| formula | symmetry | functional | remark | result |
|---|---|---|---|---|
| WS3 | Pm-3m | PET-OMAD-S (machine-learned potential) | - | cell volume (Z = 1) 99.91 Å³; volume per atom 24.98 Å³ |
| cubic perovskite AlYO3 | Pm-3m | r²SCAN+D3(BJ)-ATM | - | cell volume 49.59 Å³; number of atoms in the cell 5 |
| InPO2 | R-3m | PBEsol | - | cell volume (hexagonal axes) 165.4 Å³; number of formula units Z 3; volume per atom 13.78 Å³ |
| Co2NbTi | P4/mmm | r2SCAN | - | cell volume (Z = 1) 55.96 Å³ |
| CuPt-ordered GaInSb2 | R3m | PBE | - | cell volume (hexagonal axes) 399.3 Å³; number of formula units Z 3 |
| Ni3CuNa4O8 | C2/m | r²SCAN+U | - | cell volume 321.9 Å³; number of atoms in the cell 32 |
| NiLa2LiO6 | R-3 | r2SCAN | - | cell volume (hexagonal axes, Z = 3) 332.4 Å³ |
| InAl2BAs4 | R3m | PET-MAD-S 1.6 (machine-learned potential) | - | cell volume (hexagonal axes) 526.4 Å³; number of atoms in the cell 24 |
| C12H12N2Te2 | P-1 | r²SCAN+D3(BJ) | doubtful: the cell isn't fully relaxed | cell volume (28 atoms) 315.3 Å³; volume per atom 11.26 Å³ |
| Mg2EuSb2 | P-3m1 | r²SCAN+D3 | - | cell volume (Z = 1) 144.4 Å³; volume per atom 28.88 Å³ |
| Pb3S2Se | C2/c | r²SCAN+rVV10 | - | cell volume (24 atoms) 651.0 Å³ |
| Zn2NbTi | P4/mmm | HSE12 | - | cell volume (4 atoms) 62.35 Å³ |
| Mn3Si | I4/mmm | r2SCAN | - | cell volume 96.24 Å³; number of formula units Z 2 |
| CuGdO2 | R-3m | PBE | - | cell volume (hexagonal axes) 196.1 Å³; number of formula units Z 3 |
| Ga2TeSe4 | I4/m | r2SCAN | - | cell volume 375.8 Å³; number of atoms in the cell 14 |
| Al2Sc2GaYN6 | C2 | PET-OMat-S+D3(BJ) (machine-learned potential) | - | cell volume (Z = 2) 254.4 Å³; volume per atom 10.60 Å³ |
| OsTaP | P-62m | r2SCAN | - | cell volume 128.7 Å³; number of atoms in the cell 9 |
| As2Sb2S3Te3 | Cm | PET-OMat-S+D3(BJ) (machine-learned potential) | - | cell volume 511.0 Å³; number of formula units Z 2; volume per atom 25.55 Å³ |
| Al2InP2N | P3m1 | r2SCAN | - | cell volume (Z = 1) 111.9 Å³ |
| NpAcCe2O8 | Pmmm | r2SCAN | - | cell volume (12 atoms) 168.8 Å³ |
| Pt3PdTi4 | Fmm2 | EAM (force field) | - | cell volume 521.7 Å³; number of atoms in the cell 32 |
| SrPdIn2Ga2 | Cmc21 | SOGGA11 | - | cell volume 576.7 Å³; number of formula units Z 4 |
| HfZrSe2Te2 | Pm | PBE+D3(BJ) | - | cell volume 158.9 Å³; number of formula units Z 1 |
| LaSc3 | Pm-3m | r2SCAN | - | cell volume (Z = 1) 111.8 Å³; volume per atom 27.94 Å³ |